DFT results

PET-MAD-S 1.6 (machine-learned potential) predicts that Pt$_2$In$_2$Sn in P$\bar{3}$m1, No. 164 has a volume of the unit cell of 102.8 Å³ and a number of formula units Z of 1.
SevenNet-l3i5 (machine-learned potential) predicts that La$_2$Co$_4$Si$_3$Ge in Amm2, No. 38 has a volume of the unit cell of 328.4 Å³ and a number of formula units Z of 2.